First-principles data

[optB88-vdW] A15 Nb₃Au: cell volume (Z = 2) = 143.7 Å³
[r²SCAN] LaHo3S6 in P21/m: volume of the unit cell = 474.6 Å³, number of formula units Z = 2, volume per atom = 23.73 Å³
[r2SCAN+SOC] WRu intermetallic in Cmmm, orthorhombic: volume of the unit cell = 118.2 Å³, number of atoms in the cell = 8
[r²SCAN] Li₂BeSiO₄ in Pc, monoclinic: cell volume V = 140.5 Å³, number of atoms in the cell = 16
[r²SCAN] B2 CoAl: unit-cell volume = 22.70 Å³, number of atoms in the cell = 2
[HSE06] sodium hafnium sulfide Na₂HfS₃ in Cmcm, orthorhombic: cell volume V (Z = 4) = 582.2 Å³, volume per atom = 24.26 Å³
[PBEsol] BAl₃P₂Sb₂ in Cm, monoclinic: volume of the conventional unit cell (16 atoms) = 347.7 Å³
[r2SCAN+rVV10] 1H-CaAlSi in P-6m2: unit cell volume (Z = 1) = 66.33 Å³
[PBEsol] Sc₂PtSn intermetallic in P2₁/m, monoclinic: cell volume V (Z = 2) = 161.7 Å³, volume per atom = 20.21 Å³
[r2SCAN+D3(BJ)] ordered GeSSe₀.₅Te₀.₅ in Pm, monoclinic: volume of the unit cell (6 atoms) = 137.1 Å³
[r²SCAN] Mg₂PN₃ in Cmc2₁, orthorhombic: volume of the unit cell = 258.7 Å³, number of formula units Z = 4, volume per atom = 10.78 Å³
[PBEsol] iridium tin sulfide IrSnS in P2₁/c, monoclinic: volume of the conventional unit cell (Z = 4) = 222.4 Å³, volume per atom = 18.54 Å³
[HSE06] potassium nickel selenide KNi₂Se₂ in I4/mmm, tetragonal (remark: doubtful: it relaxed to a cell whose proportions differ from the given one's by over 8%): unit cell volume = 205.9 Å³, number of formula units Z = 2, volume per atom = 20.59 Å³
[PBEsol] scandium indium nitride Sc₄InN₅ in I4/m, tetragonal: volume of the conventional unit cell = 228.6 Å³, number of formula units Z = 2
[r²SCAN] tetragonal WSi2 in I4/mmm: unit cell volume (Z = 2) = 80.52 Å³
[r2SCAN+rVV10] potassium cobalt phosphide KCoP in P4/nmm, tetragonal: unit cell volume = 144.2 Å³, number of atoms in the cell = 6